First-principles data

According to r²SCAN+rVV10, amorphous SbS (atomic ratio Sb:S = 40:60) (remark: a learned potential made the glass; its conductivities tend to be high) has an amorphous limit of thermal conductivity (Cahill–Pohl) at room temperature of 0.30 W/mK, a high-temperature limit of the Cahill-Pohl minimum thermal conductivity of 0.30 W/mK, a longitudinal sound velocity of 2.41 km/s and a S-wave velocity of 1.29 km/s.

According to r²SCAN+rVV10, amorphous TaAlHfOx (Ta:Al:Hf = 38:31:31) (remark: a learned potential made the glass) has an amorphous limit of thermal conductivity (Cahill–Pohl) at room temperature of 0.89 W/mK, a high-temperature limit of the Cahill-Pohl minimum thermal conductivity of 0.98 W/mK, a longitudinal sound velocity of 4.69 km/s and a S-wave velocity of 2.48 km/s.